First-principles data

Rb3VF6 [C2/m] / r²SCAN+U and HSE06 / centre of the most intense infrared absorption band 477 cm⁻¹ / intensity of the strongest infrared line 540 km/mol / total infrared absorption intensity 2109 km/mol / maximum polar LO phonon wavenumber 562 cm⁻¹
KBaAsO4 [Pnma] / DFT-r2SCAN / centre of the most intense infrared absorption band 804 cm⁻¹ / intensity of the strongest infrared line 687 km/mol / total infrared absorption intensity 3191 km/mol / maximum polar LO phonon wavenumber 871 cm⁻¹
InSb3S6 [P21/m] / r²SCAN+rVV10 and r²SCAN / centre of the most intense infrared absorption band 209 cm⁻¹ / intensity of the strongest infrared line 1021 km/mol / total infrared absorption intensity 5023 km/mol / maximum polar LO phonon wavenumber 340 cm⁻¹
BaAu2GeTe2S2 [C2] / r²SCAN+rVV10 and r²SCAN / centre of the most intense infrared absorption band 358 cm⁻¹ / intensity of the strongest infrared line 349 km/mol / total infrared absorption intensity 1301 km/mol / maximum polar LO phonon wavenumber 370 cm⁻¹